{"formula": "PbCdSn2S4", "sg": "C2/m", "xc": "GGA-PBEsol", "mean S–neighbor distance (6 nearest neighbors) [Å]": 2.862}